formula  theory  highest Γ-point phonon frequency without LO–TO splitting (HSE06) [cm⁻¹]  HSE06 I$_{IR}$ of the most intense line [km/mol per formula unit]  total IR intensity per unit volume (HSE06) [km/mol per Å³]  HSE06-calculated ratio of the strongest infrared line's strength to the summed strength of all lines [%]  position of the strongest IR peak (HSE06) [cm⁻¹]
CuAu-I GaAlAs$_{2}$  HSE06  377  496  11.50  47  357